Simulation summary

When Bi2Ti3O9 (P21/m, no. 11) is calculated with r2SCANh (remark: without LO-TO splitting), the highest zone-center phonon is 808 cm-1.
We ran HSE on the Ga-Si pair (Ga_Zr–Si_Zr) in monoclinic ZrO2 (remark: the host may rearrange around Ga_Zr–Si_Zr(+1); a level of Ga_Zr–Si_Zr may be missing) and found that its net spin moment (charge +1) is 2 μB.